Calculated properties

With HSE06, we obtain for Bi on Ge's site next to C on Ge's site in diamond-cubic Ge (Fd-3m) a transition level above valence band (+1/0) of 0.45 eV, a transition level below conduction band (+1/0) of 0.30 eV, a transition level above valence band (0/-1) of 0.65 eV and a transition level below conduction band (0/-1) of 0.10 eV.
Calculations on a gallium-on-silver antisite defect in Ag<sub>2</sub>GaAlO<sub>4</sub> (P-3m1, no. 164) with r²SCAN with HSE06 band edges (remark: further charges may be stable) yield a transition level above valence band (+2/+1) of 0.98 eV, a transition level below conduction band (+2/+1) of 1.44 eV, a transition level above valence band (+1/0) of 1.24 eV and a transition level below conduction band (+1/0) of 1.19 eV.
Calculations on sulfur incorporated on the arsenic sublattice in AuGeAs (C2, no. 5) with DD-RSH-CAM yield a transition level above valence band (+1/0) of 0.26 eV and a transition level below conduction band (+1/0) of 0.00 eV.
With HSE06, we obtain for iodine incorporated on the oxygen site in glassy Ta<sub>28.57</sub>O<sub>71.43</sub> (mean over sites) (remark: this method failed its lab check; a learned potential made the glass) a transition level above valence band (+1/0) of 4.30 eV, a transition level below conduction band (+1/0) of 0.59 eV, a transition level above valence band (0/-1) of 4.29 eV and a transition level below conduction band (0/-1) of 0.59 eV.
With r²SCAN+rVV10 with HSE06 band edges, we obtain for Sc vacancy in BaAgScSe3 (P21/m) a transition level above valence band (-2/-3) of 0.82 eV and a transition level below conduction band (-2/-3) of 0.59 eV.
Calculations on fluorine incorporated on the tellurium sublattice in Ba<sub>6</sub>Te<sub>3</sub>SeS<sub>2</sub> (C2/m, no. 12) (site 4g at 0 0.34 0) with HSE06 yield a transition level above valence band (+1/0) of 2.31 eV and a transition level below conduction band (+1/0) of 0.04 eV.
Calculations on interstitial H in BaAsSe3 (P21/c) with r²SCAN+rVV10 with HSE06 band edges yield a transition level above valence band (+1/-1) of 1.37 eV and a transition level below conduction band (+1/-1) of 1.04 eV.
With r²SCAN with HSE06 band edges, we obtain for P on Si's site in Ba3CaSi2 (Ibam) (remark: further charges may be stable) a transition level above valence band (+1/0) of 0.34 eV and a transition level below conduction band (+1/0) of 0.00 eV.
With HSE06, we obtain for calcium incorporated on the yttrium sublattice neighboring an yttrium monovacancy in bixbyite Y<sub>2</sub>O<sub>3</sub> (remark: Ca_Y–v_Y(+2) can rearrange into a lower defect; the host may rearrange around Ca_Y–v_Y(+2); the host may rearrange around Ca_Y–v_Y(+1)) a transition level above valence band (+2/+1) of 0.33 eV and a transition level below conduction band (+2/+1) of 5.33 eV.
With HSE06, we obtain for Cd on Al's site in AgCd2AlS4 (I-42m) (remark: further charges may be stable) a transition level above valence band (+1/0) of 0.02 eV, a transition level below conduction band (+1/0) of 2.45 eV, a transition level above valence band (0/-1) of 0.44 eV and a transition level below conduction band (0/-1) of 2.03 eV.
With r²SCAN with HSE06 band edges, we obtain for interstitial bismuth in sillenite-type Bi<sub>12</sub>GeO<sub>20</sub> (remark: further charges may be stable) a transition level above valence band (+3/+2) of 2.82 eV and a transition level below conduction band (+3/+2) of 0.80 eV.
Calculations on fluorine incorporated on the selenium sublattice in Cd<sub>4</sub>ZnSe<sub>5</sub> (R3m, no. 160) (site 3a at 0 0 0.65) with r²SCAN+rVV10 with HSE06 band edges (remark: further charges may be stable) yield a transition level above valence band (+1/-1) of 1.47 eV and a transition level below conduction band (+1/-1) of 0.10 eV.